Computed values

crystal & space group & case & functional & remark & result \\
\hline
Sc4NiRu3 & P4/mmm & - & r2SCAN & - & mean Bader charge on scandium atoms 1.48 e; mean Bader charge on nickel atoms -1.14 e; mean Bader charge on ruthenium atoms -1.59 e \\
RbAg$_{2}$IBr$_{6}$ & P1, #1 & - & r²SCAN+rVV10 & - & ΔH$_{f}$ -0.6 eV/atom \\
PbCd$_{5}$Se$_{6}$ & R3, #146 & - & HSE06 & - & ΔH$_{f}$ -0.7 eV/atom \\
KLiMnI$_{4}$ & I$\bar{4}$, #82 & - & r²SCAN+U+rVV10 & - & electron DOS effective mass 1.4 m_0; CB effective density of states at room temperature 4.2e+19 cm⁻³; gap to the next-higher conduction band in the same spin channel 0.14 eV; m$_{h}$ 14 m_0; valence-band density-of-states effective mass 10 m_0; effective DOS N$_{v}$ (T = 300 K) 8.2e+20 cm⁻³ \\
LiSrLuS3 & C2/m & - & r2SCAN & - & E(VB) − E(VB−1) 0.10 eV \\
Sr$_{8}$RhAu$_{2}$ & C2/m, #12 & - & r2SCAN & metallic, and in good metals electrons carry most of the heat & ratio of bulk to shear moduli (K/G) 2.30; longitudinal wave speed c$_{L}$ 2.85 km s⁻¹; S-wave velocity V$_{S}$ 1.49 km s⁻¹; v$_{m}$ 1.67 km s⁻¹; Debye characteristic temperature 144 K; κ$_{min}$ 0.27 W/(m K) \\
LaAsO$_{3}$ & P2$_{1}$/c, #14 & - & r2SCAN & - & V/N 15 Å^3/atom \\
Ca$_{2}$Au$_{4}$Ga$_{3}$Ge & P$\bar{4}$m2, #115 & - & r2SCAN & - & DOS at the Fermi level 0.37 per eV per atom \\
glassy Hf$_{0.6}$W$_{0.4}$O$_{2.4}$ & - & - & r²SCAN+rVV10 & a learned potential made the glass; the cells have voids & dielectric constant (electronic part) 3.82; ε$_{static}$ 15.7 \\
AlSiTe$_{3}$ & P$\bar{3}$1m, #162 & - & ensemble Monte Carlo (on r²SCAN's valleys corrected by HSE06) & with couplings borrowed from higher states & electron v$_{d}$ (100 kV/cm) 0.66 10⁷ cm/s \\
elpasolite Rb2NaAlF6 & Fm-3m & electrons & HSE06 + spin-orbit coupling & - & Seebeck coefficient α for a doping density of 1e+18/cm³ at 600 K -491 μV/K; Seebeck coefficient α for a doping density of 1e+19/cm³ at 600 K -296 μV/K; Seebeck coefficient α for a doping density of 1e+20/cm³ at 600 K -122 μV/K \\
TiPd$_{12}$Sn$_{3}$ & P4/mmm, #123 & - & r2SCAN & - & mean Ti Bader volume 9.6 Å³; mean Pd Bader volume 16.2 Å³; mean Sn Bader volume 15.5 Å³ \\